We ran DFT (r2SCAN) on tetragonal Ca$_{2}$PdAu [P4/mmm] and found that its mean Bader charge (Ca) is 1.36 e, its mean Bader charge (Pd) is -1.39 e and its mean Bader charge (Au) is -1.34 e.
When trigonal InAl$_{3}$P$_{3}$Bi [P3m1] (at 3 GPa) is calculated with PET-MAD-S 1.6 (machine-learned potential), the lowest optical phonon at the zone centre (negative if imaginary) is 39.81 cm⁻¹.
We ran DFT (r2SCAN) on a neutral missing F atom (site 1 of 3) in a sheet of In$_{3}$SeF$_{7}$ (33-atom cell) (remark: doubtful) and found that its ionization potential is 4.36 eV.
When a neutral missing Si atom (site 3 of 7) in monoclinic PdNi$_{7}$GeSi$_{7}$ [Pm] (32-atom cell, from the pure elements) is calculated with vdW-DF2 (remark: doubtful: it includes the strain energy of another functional's geometry), the formation energy is 0.10 eV.
We ran DFT (r2SCAN) on tetragonal TiMnCu$_{4}$In$_{2}$ [P4/mmm] and found that its mean interband ε2 from 800 to 2500 nm is 24.
When SrCoAl4 [Pmma] is calculated with DFT (r2SCAN), the elastic constant (C44) is 68.2 GPa, the elastic constant (C55) is 37.3 GPa and the elastic constant (C66) is 80.6 GPa.
When n-type carriers in tetragonal Ba$_{2}$CuScO$_{4}$ [P4/mmm] is calculated with r2SCAN with spin–orbit coupling, the highest power factor over relaxation time (300 K) is 11 ×10¹⁰ W/(m K² s), the highest power factor over relaxation time (600 K) is 28 ×10¹⁰ W/(m K² s) and the highest power factor over relaxation time (900 K) is 42 ×10¹⁰ W/(m K² s).
When InAsO4 [Pnma] is calculated with DFT (r2SCAN), the rms displacement along one axis at 0 K (In) is 0.036 Å, the rms displacement along one axis at 0 K (As) is 0.035 Å and the rms displacement along one axis at 0 K (O) is 0.059 Å.
We ran hybrid DFT (HSE06) on rhombohedral Pb$_{4}$SnSe$_{2}$Te$_{3}$ [R3m] (at 4 GPa) and found that its lattice constant a is 4.373 Å, its lattice constant c is 53.55 Å, its density is 8.360 g/cm³, its mean distance to the nearest neighbour is 3.068 Å, its shortest distance from Se to its first shell of neighbours is 3.016 Å and its longest distance from Se to its first shell of neighbours is 3.038 Å.
When triclinic BaSiAs$_{3}$ [P1] is calculated with r2SCAN+rVV10, the plasma frequency is 2.98 eV, the rms Fermi velocity is 7.31 ×10⁵ m/s, the resistivity times mean free path is 40.4 ×10⁻¹⁶ Ω m², the lowest plasma frequency is 0.36 eV, the highest plasma frequency is 5.13 eV and the resistivity times mean free path along best axis is 13.7 ×10⁻¹⁶ Ω m².
We ran r2SCAN+rVV10 shifted to the HSE06 gap on triclinic C$_{13}$H$_{24}$ClNO [P$\bar{1}$] and found that its refractive index at long wavelengths is 1.65, its electronic permittivity is 2.74, its refractive index at 589 nm is 1.68, its birefringence at long wavelengths is 0.135, its birefringence at 589 nm is 0.151 and its Abbe number is 39.
When a Hg substitutional on Ga (site 2 of 2) in monoclinic CaGa$_{4}$O$_{7}$ [C2/c] (1 in 8) is calculated with DFT-PBEsol, the net spin moment of the cell is 1 μB and the largest spin moment on one atom is 0.336 μB.